DFT results

At the r²SCAN+U level, Tl₃UF₇ [Cm, monoclinic] shows a depth of the other spin channel's band edge below the valence band maximum of 2.03 eV and an onset of opposite-spin states above the bottom of the conduction band of 0.36 eV. At the r2SCAN level, Sr2RhSi3 [Fmmm] shows a zz component of the Rh electric-field-gradient tensor in its principal axis system of 10.1 ×10²¹ V/m² and an EFG asymmetry parameter η at the Rh site of 0.04. At the SevenNet-0 (machine-learned potential) level, Cs₂YbCl₄ [I4/mmm, tetragonal] (at 3 GPa) shows a minimum optical phonon frequency ω_min at the Γ point (imaginary modes negative) of 36.18 cm⁻¹. According to r²SCAN+rVV10, CsKNa₂S₂ [P4mm, tetragonal] has a formation enthalpy of -1.3 eV/atom. According to r2SCAN, Y₂AgAl₃ [Fmmm, orthorhombic] has a Drude plasma energy ħΩ_p of 3.70 eV, an rms Fermi velocity ⟨v_F²⟩^(1/2) of 4.40 ×10⁵ m/s, a ρ0λ product of 17.3 ×10⁻¹⁶ Ω m², a minimum plasma frequency of 3.48 eV, a largest intraband plasma frequency of 4.08 eV and a ρλ product along the best axis of 15.3 ×10⁻¹⁶ Ω m². At the r²SCAN + spin-orbit coupling level, holes in Cu2ZnSiS4 [Pc] shows a Seebeck coefficient at 900 K and a carrier concentration of 1e+18 cm⁻³ of 779 μV K⁻¹, a Seebeck coefficient at 900 K and a carrier concentration of 1e+19 cm⁻³ of 581 μV K⁻¹, a Seebeck coefficient at 900 K and a carrier concentration of 1e+20 cm⁻³ of 384 μV K⁻¹ and a Seebeck coefficient at 900 K and a carrier concentration of 1e+21 cm⁻³ of 196 μV K⁻¹. At the r²SCAN-L level, Sc₂SnSe [R3̄m, rhombohedral] (remark: doubtful: it relaxed to a cell whose proportions differ from the given one's by over 8%) shows a formation enthalpy of -1.1 eV/atom. At the r2SCAN level, K₂MgWO₂(PO₄)₂ [P4₁2₁2, tetragonal] shows a cohesive energy with SOC of 5.46 eV/atom.